First-principles data

Q: What does r²SCAN give for Gd(SO4)F in #62?
A: The mean force-constant self-term for Gd is 231 N/m, the mean force-constant self-term for S is 1260 N/m, the mean force-constant self-term for O is 372 N/m and the mean force-constant self-term for F is 92 N/m.